{"compound": "BiY₄AsTe₂", "space_group": "P2/m", "method": "r²SCAN+rVV10", "centre of gravity of the occupied As 4s states with respect to the Fermi energy [eV]": -11.41, "number of 4p electrons per arsenic atom in filled states": 4.0, "centre of gravity of the occupied As 4p states with respect to the Fermi energy [eV]": -3.37, "number of 5s electrons per tellurium atom in filled states": 1.6, "centre of gravity of the occupied Te 5s states with respect to the Fermi energy [eV]": -12.60, "number of 5p electrons per tellurium atom in filled states": 4.6}
{"compound": "InAg₃", "space_group": "Pmmn", "method": "DFT (r2SCAN)", "reflectivity for light of wavelength 450 nm [%]": 61, "reflectivity for light of wavelength 550 nm [%]": 63, "reflectivity for light of wavelength 633 nm [%]": 84, "reflectivity for light of wavelength 650 nm [%]": 85}
{"compound": "AlMn₅V₄", "space_group": "P4/mmm", "method": "DFT (r2SCAN)", "interband imaginary permittivity ε″ at 3 eV": 22, "interband imaginary permittivity ε″ at 5 eV": 9.3}
{"compound": "NbRhSr₄O₈", "space_group": "Cmmm", "method": "DFT (r2SCAN)", "mean phonon frequency ⟨ω⟩ for Sr atoms [cm⁻¹]": 132, "mean phonon frequency ⟨ω⟩ for Rh atoms [cm⁻¹]": 266, "mean phonon frequency ⟨ω⟩ for Nb atoms [cm⁻¹]": 272, "mean phonon frequency ⟨ω⟩ for O atoms [cm⁻¹]": 395}
{"compound": "β-K2SO4-type Ba₂SiO₄", "method": "DFT (r2SCAN)", "axial thermal expansivity (1/a)(da/dT) at room temperature [×10⁻⁶ K⁻¹]": 7.9, "linear thermal expansion coefficient α_b at room temperature [×10⁻⁶ K⁻¹]": 29.0, "α_c(300 K) [×10⁻⁶ K⁻¹]": 8.7}
{"compound": "Al₂Cd₃O₆", "space_group": "R3m", "method": "MACE-MPA-0 (machine-learned potential)", "G_Hill [GPa]": 19.63, "Young's modulus (Voigt–Reuss–Hill average) [GPa]": 55.97, "C11 [GPa]": 142.4, "C12 [GPa]": 111.3, "C13 [GPa]": 92.40, "C33 [GPa]": 288.4}
{"compound": "CaNaK₃Cl₆", "space_group": "R-3c", "method": "DFT (r2SCAN)", "E_f [eV atom⁻¹]": -2.4}
{"compound": "Hf₂MnSr₃O₉", "space_group": "P-3m1", "method": "r²SCAN+U", "size of the Hf NMR quadrupolar coupling C_Q [MHz]": 138, "highest NQR transition frequency for Hf [MHz]": 29.5}
{"compound": "CuInS₂ (110) (I-42d)/InGaP₂ (112) (P-4m2) [zincblende (110)], lattice match 2", "method": "r²SCAN+rVV10 with HSE06 band edges", "remark": "not checked against measurements", "valence band offset E_v(film) − E_v(substrate) [eV]": -0.11, "conduction band offset E_c(film) − E_c(substrate) [eV]": -0.71}
{"compound": "ZrCrAgSe₄", "space_group": "Imma", "method": "DFT (r2SCAN)", "P_s [μC/cm2]": 0.0}
{"compound": "MgAg2Au5", "space_group": "I4/mmm", "method": "DFT (r2SCAN)", "density of states at the Fermi level with spin-orbit coupling [per eV per atom]": 0.29}
{"compound": "SnTi₃O₇", "space_group": "P2₁", "method": "DFT (r2SCAN)", "ρ [g/cc]": 4.68, "decomposition energy (negative if stable) [meV/atom]": 32, "cohesive energy E_c [eV atom⁻¹]": 6.33}